Calculated properties

Crystal	Space group	Case	Method	Result
CuCdGaS$_{3}$(5 1 $\bar{2}$) surface	Cm	-	r2SCAN	surface energy per unit area 0.50 J m-2
Ba$_{4}$N$_{2}$Cl$_{5}$(0 1 1) surface	Immm	-	r²SCAN+rVV10	surface energy per unit area 0.35 J m-2
SrSbO$_{2}$Cl	Cmcm	-	r2SCAN	principal EFG component V$_{zz}$ at the Sr site 1.26 ×10²¹ V/m²; EFG asymmetry (Sr) 0.02; Sr quadrupolar coupling magnitude 9.31 MHz; highest zero-field quadrupole resonance frequency of the Sr nuclei 1.55 MHz; principal EFG component V$_{zz}$ at the Sb site -30.8 ×10²¹ V/m²; EFG asymmetry (Sb) 0.22
inverse Heusler Fe$_{2}$CoAl	-	-	r2SCAN	free-carrier plasma energy without interband screening 6.35 eV; lowest plasmon excitation energy 17.06 eV; quasi-static Q$_{LSPR}$ (−ε$_{1}$/ε$_{2}$) at 633 nm 0.14; solar absorptivity of the opaque material 38 %; visible light transmission (VLT) through a 10 nm film 21 %; average imaginary part of the interband relative permittivity (800–2500 nm) 11
FeNb$_{2}$S$_{4}$	P$\bar{3}$m1	-	r²SCAN+rVV10	magnetization M 0.00 μB/atom
Be(IO$_{3}$)$_{2}$	C2/c	-	HSE06	calculated band gap 4.95 eV
La$_{3}$FeO$_{7}$	Cmcm	-	r²SCAN+U	ρλ along the worst axis 167 ×10⁻¹⁶ Ω m²; degree of transport spin polarisation 48 %
Ta$_{3}$SeI$_{7}$	P6$_{3}$mc	-	HSE06	calculated band gap 1.25 eV
HfAuIn	F-43m	holes	HSE06 with spin–orbit coupling	Seebeck coefficient at 600 K and a carrier concentration of 1e+18 cm⁻³ 29 μV/K; Seebeck coefficient at 600 K and a carrier concentration of 1e+19 cm⁻³ 432 μV/K; Seebeck coefficient at 600 K and a carrier concentration of 1e+20 cm⁻³ 261 μV/K; Seebeck coefficient at 600 K and a carrier concentration of 1e+21 cm⁻³ 94 μV/K
Co2NaAs3O10	P-1, triclinic	-	r²SCAN+U	C$_{45}$ 5.4 GPa; C$_{46}$ 7.2 GPa; C$_{56}$ -2.2 GPa
EuInGe$_{2}$O$_{7}$	C2	Mössbauer hyperfine parameters of 151Eu	r2SCAN	isomer shift (IS) at the Eu site relative to EuF$_{3}$ 1.9 mm/s
CrIr	Cmmm	-	r2SCAN	real part of the dielectric function at 633 nm 14; imaginary part of the dielectric function at 633 nm 32
Mn$_{3}$FePb$_{2}$F$_{12}$	C2	-	rev-vdW-DF2+U	maximum local spin moment 4.682 μ_B
C$_{5}$H$_{5}$CuIN$_{3}$O$_{2}$	P2$_{1}$/c	-	r²SCAN+rVV10 shifted to the HSE06 gap	calculated optical absorption onset relative to E$_{g}$ 0.34 eV; direct-transition absorption onset at α = 10 × 10⁴ cm⁻¹ 3.28 eV; direct absorption coefficient at 589 nm 3.6 per μm; ideal PCE at 0.5 μm absorber thickness (direct transitions only) 23.6 %
BeGeN$_{2}$	I$\bar{4}$2d	C incorporated on the N sublattice	r²SCAN with HSE06 band edges	spectral width of the emission at T = 300 K (e⁻ capture, initial q = 0) 0.65 eV
Ca2Fe2Co3C4	Fmmm	-	r2SCAN	imaginary part of the dielectric constant due to interband transitions at 3 eV 12; imaginary part of the dielectric constant due to interband transitions at 5 eV 8.9